According to MACE-MPA-0 (machine-learned potential), Ga incorporated on the Si sublattice (Ga_{Si}) (site 6 of 8) in ordered Hf0.5Zr0.25Ti0.25Si2 (#6) (1 out of 16) has a substitution energy of 0.28 eV.
At the PBE+D3(BJ) level, Sb incorporated on the Te sublattice (Sb_{Te}) in cinnabar CdTe (1 out of 12) (remark: doubtful) shows a substitution energy of 1.51 eV.
According to DFT (PBEsol), Cl incorporated on the F sublattice (Cl_{F}) (site 4 of 4) in GaAl2F9 (#65) (1 out of 18) has a substitution energy of 3.76 eV.
According to PBE+D3(BJ), P substituting for S (site 1 of 5) in Sn3S5Se (P3m1) (1 in 20) has a substitution energy of 2.17 eV.
According to PBEsol+D3(BJ), Cd incorporated on the Ga sublattice (Cd_{Ga}) in ordered In0.5Ga0.5Se (#164) (1-in-8 doping, with -1.2% equibiaxial strain parallel to (0001)) (remark: doubtful: it includes the strain energy of another functional's geometry) has a substitution energy of 0.73 eV.
According to DFT (r2SCAN), Sb incorporated on the Sn sublattice (Sb_{Sn}) (next to 2 Si and 2 Sn) in ordered Si0.5Ge0.125Sn0.375 (#3) (1 out of 12) has a substitution energy of 0.43 eV.
According to PBE+D3(BJ), La substituting for Ba in cubic BaSnO3 (Pm-3m) (1 in 8) (remark: doubtful: it includes the strain energy of another functional's geometry) has a substitution energy of -0.96 eV.
At the DFT (PBE) level, As substituting for Si (next to 4 Si) in Si5Ge3 (P-43m) (1 in 40) shows a substitution energy of 0.52 eV.
At the DFT (LDA) level, P incorporated on the Se sublattice (P_{Se}) in PdTeSe (#156) (1 out of 9) shows a substitution energy of 0.47 eV.
According to DFT (PBE), O incorporated on the C sublattice (O_{C}) in ordered W0.5Mo0.5C (#164) (1 out of 18) (remark: doubtful: it includes the strain energy of another functional's geometry) has a substitution energy of -2.24 eV.
At the LAK level, Sn incorporated on the Sb sublattice (Sn_{Sb}) (site 2 of 6) in In2GaSb3 (#6) (1 out of 12) (remark: doubtful: it includes the strain energy of another functional's geometry) shows a substitution energy of 0.97 eV.
According to SevenNet-0+D3(BJ) (machine-learned potential), Cd substituting for In in InGaAl2O6 (R3) (1 in 4) has a substitution energy of 2.18 eV.
According to PET-MAD-S 1.6 (machine-learned potential), Sb incorporated on the S sublattice (Sb_{S}) (next to 3 Mo) in TiMoS4 (#187) (1 out of 16) (remark: doubtful: it includes the strain energy of another functional's geometry) has a substitution energy of 1.98 eV.
According to MACE-MPA-0 (machine-learned potential), Al incorporated on the Si sublattice (Al_{Si}) in ZnSiPAs (#9) (1 out of 8) has a substitution energy of -0.25 eV.
At the PET-OMat-S (machine-learned potential) level, Cd incorporated on the Mg sublattice (Cd_{Mg}) in CaMg4Y (#216) (1 out of 16) shows a substitution energy of -0.50 eV.
At the revTPSS level, Mg incorporated on the Al sublattice (Mg_{Al}) (site 1 of 3) in ordered Ga0.5Al0.5As (#1) (1 out of 6) (remark: doubtful: it includes the strain energy of another functional's geometry) shows a substitution energy of 0.73 eV.